{"compound": "CuGe2As3", "space_group": "Cc, No. 9", "method": "DFT (r2SCAN)", "C46 [GPa]": -10.4}
{"compound": "CuIn2F8", "space_group": "C2/m", "method": "DFT (r2SCAN)", "C11 [GPa]": 237, "C12 [GPa]": 54.5, "C13 [GPa]": 77.8, "C22 [GPa]": 184, "C23 [GPa]": 29.1, "C33 [GPa]": 67.9}
{"compound": "Ge2MoF8", "space_group": "P-1, No. 2", "method": "r²SCAN+U+rVV10", "C24 [GPa]": -3.2, "C25 [GPa]": 6.4, "C26 [GPa]": -2.3, "C34 [GPa]": -11.5, "C35 [GPa]": 3.5, "C36 [GPa]": -3.9}
{"compound": "Fe3Al2Si3", "space_group": "P-1, No. 2", "method": "DFT (r2SCAN)", "C45 [GPa]": -9.8, "C46 [GPa]": 13.0, "C56 [GPa]": 0.0}
{"compound": "C14H13Ag2NO5P2", "space_group": "P-1", "method": "r²SCAN+rVV10", "C11 [GPa]": 21.1, "C12 [GPa]": 6.3, "C13 [GPa]": 12.8, "C22 [GPa]": 26.8, "C23 [GPa]": 12.0, "C33 [GPa]": 21.8}
{"compound": "KBaMnO4", "space_group": "Pnma, No. 62", "method": "r²SCAN+U", "C44 [GPa]": 12.2, "C55 [GPa]": 31.1, "C66 [GPa]": 27.7}
{"compound": "Ca2ZnIn2", "space_group": "Amm2, No. 38", "method": "DFT (r2SCAN)", "C44 [GPa]": 34.4, "C55 [GPa]": 25.3, "C66 [GPa]": 30.9}
{"compound": "Ba2Pd6BiAs", "space_group": "R-3m", "method": "DFT (r2SCAN)", "C11 [GPa]": 119, "C12 [GPa]": 59.4, "C13 [GPa]": 65.4, "C33 [GPa]": 89.8, "C44 [GPa]": 16.7, "C14 [GPa]": -9.9}
{"compound": "RuAl4", "space_group": "Cm, No. 8", "method": "DFT (r2SCAN)", "C44 [GPa]": 75.7, "C55 [GPa]": 65.6, "C66 [GPa]": 52.8, "C15 [GPa]": -0.6, "C25 [GPa]": 4.6, "C35 [GPa]": 12.7}
{"compound": "LaCoC2", "space_group": "P41, No. 76", "method": "DFT (r2SCAN)", "C11 [GPa]": 264, "C12 [GPa]": 99.3, "C13 [GPa]": 88.3, "C33 [GPa]": 343, "C44 [GPa]": 58.5, "C66 [GPa]": 74.0}
{"compound": "MnCu8Zn2", "space_group": "P-1, No. 2", "method": "DFT (r2SCAN)", "C45 [GPa]": 21.4, "C46 [GPa]": 15.8, "C56 [GPa]": 4.2}
{"compound": "SrAu2ZnGa", "space_group": "I-4m2, No. 119", "method": "DFT (r2SCAN)", "C11 [GPa]": 90.1, "C12 [GPa]": 58.9, "C13 [GPa]": 69.7, "C33 [GPa]": 94.5, "C44 [GPa]": 25.6, "C66 [GPa]": 11.5}